Crystal & Symmetry & Case & Method & Remark & Result \\
\hline
1T-HfSe2 & P-3m1 & Hf vacancy & r2SCAN+rVV10 with HSE06 band edges & - & unpaired-spin count for q = +2 0.00; unpaired-spin count for q = 0 0.00; unpaired-spin count for q = -2 0.00; unpaired-spin count for q = -3 1; unpaired-spin count for q = -4 0.00 \\
GeLaSe$_{4}$Tl & No. 61 & La$_{Ge}$ center & r2SCAN+rVV10 with HSE06 band edges & - & unpaired-spin count for q = +1 0.00; unpaired-spin count for q = 0 1; unpaired-spin count for q = -1 0.00 \\
Ca6Bi2AsP & P21/c & La on Ca's site, site 4e at 0.25 0.69 0.05 & r2SCAN+rVV10 with HSE06 band edges & further charges may be stable & unpaired-spin count for q = +1 0.00; unpaired-spin count for q = 0 1 \\
ThNI & P4/nmm & Nb on Th's site & r2SCAN+rVV10 with HSE06 band edges & - & unpaired-spin count for q = +1 0.00; unpaired-spin count for q = 0 1; unpaired-spin count for q = -1 0.00 \\
AgBaS$_{3}$Sc & No. 62 & Mn$_{Sc}$ center & r2SCAN with HSE06 band edges & - & unpaired-spin count for q = 0 4; unpaired-spin count for q = -1 5 \\
Aurivillius-phase Bi$_{2}$O$_{9}$W$_{2}$ & No. 60 & v$_{Bi}$ center & r2SCAN with HSE06 band edges & further charges may be stable & unpaired-spin count for q = +2 1; unpaired-spin count for q = +1 2; unpaired-spin count for q = -3 0.00 \\
AgCuS & Cmcm & Cd on Ag's site & r2SCAN with HSE06 band edges & - & unpaired-spin count for q = +1 0.00; unpaired-spin count for q = 0 1; unpaired-spin count for q = -1 0.00 \\
P$_{2}$S$_{6}$Te & No. 146 & F$_{S}$ center, site multiplicity 9, Wyckoff letter b, coordinates 0, 0.68, 0.14 & r2SCAN+rVV10 with HSE06 band edges & - & unpaired-spin count for q = +1 0.00; unpaired-spin count for q = 0 1; unpaired-spin count for q = -1 0.00 \\
germanous oxide & No. 29 & N$_{O}$ center & r2SCAN+rVV10 with HSE06 band edges & further charges may be stable & unpaired-spin count for q = 0 1; unpaired-spin count for q = -1 0.00 \\
cadmium carbodiimide & No. 166 & Co$_{Cd}$ center & r2SCAN with HSE06 band edges & - & unpaired-spin count for q = +1 0.00; unpaired-spin count for q = 0 3; unpaired-spin count for q = -1 2 \\
CsNaTe & No. 129 & Cs$_{Na}$ center & r2SCAN+rVV10 with HSE06 band edges & - & unpaired-spin count for q = +1 1; unpaired-spin count for q = 0 0.00 \\
palladium(II) selenite & No. 12 & F$_{O}$ center, crystallographic position 8j, x/a = 0.22, y/b = 0.31, z/c = 0.71 & r2SCAN+rVV10 with HSE06 band edges & - & unpaired-spin count for q = +1 0.00; unpaired-spin count for q = 0 1; unpaired-spin count for q = -1 0.00 \\
Nb$_{2}$O$_{14}$S$_{3}$ & No. 33 & W$_{Nb}$ center, 4a (0.06, 0.12, 0) & r2SCAN with HSE06 band edges & - & unpaired-spin count for q = +1 0.00; unpaired-spin count for q = 0 1 \\
Al$_{7}$InN$_{8}$ & No. 8 & Sn$_{In}$ center & r2SCAN with HSE06 band edges & further charges may be stable & unpaired-spin count for q = +1 0.00; unpaired-spin count for q = 0 1 \\
barium magnesium tantalum oxide & No. 164 & K$_{Ba}$ center, Wyckoff position 2d (1/3, 2/3, 0.34) & r2SCAN with HSE06 band edges & further charges may be stable & unpaired-spin count for q = 0 1; unpaired-spin count for q = -1 0.00 \\
BiCu$_{3}$S$_{3}$ & No. 19 & S$_{Bi}$ center & r2SCAN with HSE06 band edges & further charges may be stable & unpaired-spin count for q = -1 0.00; unpaired-spin count for q = -2 1; unpaired-spin count for q = -3 0.00 \\
M'-lutetium orthotantalate & - & Lu$_{Ta}$ center & r2SCAN with HSE06 band edges & further charges may be stable & unpaired-spin count for q = 0 2; unpaired-spin count for q = -1 1; unpaired-spin count for q = -2 0.00 \\
P$_{3}$ScSr$_{3}$ & No. 14 & Zr$_{Sc}$ center & r2SCAN+rVV10 with HSE06 band edges & - & unpaired-spin count for q = +1 0.00; unpaired-spin count for q = 0 1 \\
Cd$_{2}$HgS$_{3}$ & No. 9 & Ni$_{Cd}$ center, 4a (0.5, 0.08, 0.5) & r2SCAN+rVV10 with HSE06 band edges & - & unpaired-spin count for q = +1 3; unpaired-spin count for q = 0 2 \\
beta-AgVO3 & Cm & Ti on V's site, site 2a at 0.42 0 0.64 & r2SCAN with HSE06 band edges & - & unpaired-spin count for q = 0 1; unpaired-spin count for q = -1 0.00 \\
weberite-type La$_{3}$O$_{7}$Ta & No. 63 & v$_{O}$ center, 16h position, fractional coordinates 0.12, 0.32, 0.53 & r2SCAN with HSE06 band edges & further charges may be stable; By its imaginary polar vibration the perfect crystal would distort at 0 K, and these numbers are for the undistorted form & unpaired-spin count for q = +2 0.00; unpaired-spin count for q = +1 1; unpaired-spin count for q = -1 1 \\
BaGeO$_{6}$Te & No. 188 & Ge$_{Te}$ center & r2SCAN with HSE06 band edges & further charges may be stable & unpaired-spin count for q = +1 1; unpaired-spin count for q = -1 1; unpaired-spin count for q = -2 0.00 \\
Ag2AlBS4 & I-4 & Ni on Al's site & r2SCAN with HSE06 band edges & - & unpaired-spin count for q = +1 4; unpaired-spin count for q = 0 3; unpaired-spin count for q = -1 2; unpaired-spin count for q = -2 1 \\
orthorhombic potassium calcium trifluoride & No. 62 & La$_{Ca}$ center & r2SCAN with HSE06 band edges & - & unpaired-spin count for q = +1 0.00; unpaired-spin count for q = 0 1 \\
hexagonal GaTe & P63/mmc & Te vacancy & r2SCAN+rVV10 with HSE06 band edges & - & unpaired-spin count for q = 0 0.00; unpaired-spin count for q = -1 1; unpaired-spin count for q = -2 0.00 \\
K2NiF4-type dibarium stannate & - & O$_{i}$ center & r2SCAN with HSE06 band edges & further charges may be stable & unpaired-spin count for q = +1 1; unpaired-spin count for q = 0 0.00; unpaired-spin count for q = -2 0.00 \\
NbS3-I & P-1 & S vacancy, site 2i at 0.38 0.38 0.19 & r2SCAN+rVV10 with HSE06 band edges & - & unpaired-spin count for q = +2 0.00; unpaired-spin count for q = +1 1; unpaired-spin count for q = 0 0.00 \\
La$_{2}$O$_{6}$PdZn & No. 14 & N$_{O}$ center, 4e site (0.26, 0.71, 0.04) & r2SCAN with HSE06 band edges & - & unpaired-spin count for q = +1 2; unpaired-spin count for q = 0 1; unpaired-spin count for q = -1 0.00 \\
witherite (barium carbonate) & No. 62 & Cu$_{i}$ center & r2SCAN with HSE06 band edges & further charges may be stable & unpaired-spin count for q = +2 1; unpaired-spin count for q = +1 0.00; unpaired-spin count for q = -1 0.00 \\
K-phase YSiO2N & C2/c & Zr on Y's site, site 4e at 0 0.01 0.25 & r2SCAN with HSE06 band edges & By its imaginary polar vibration the perfect crystal would distort at 0 K, and these numbers are for the undistorted form & unpaired-spin count for q = +1 0.00; unpaired-spin count for q = 0 1; unpaired-spin count for q = -1 0.00; unpaired-spin count for q = -3 0.00 \\
Ca2P2S6 & P21/c & P vacancy & r2SCAN with HSE06 band edges & - & unpaired-spin count for q = +1 0.00; unpaired-spin count for q = -1 0.00; unpaired-spin count for q = -2 1; unpaired-spin count for q = -3 0.00 \\
LiMo$_{4}$Nd$_{2}$O$_{16}$Tl & No. 15 & N$_{O}$ center, on the 8f position with (x, y, z) = (0.15, 0.17, 0.04) & r2SCAN with HSE06 band edges & - & unpaired-spin count for q = +3 0.00; unpaired-spin count for q = +2 1; unpaired-spin count for q = +1 0.00; unpaired-spin count for q = 0 1; unpaired-spin count for q = -1 0.00 \\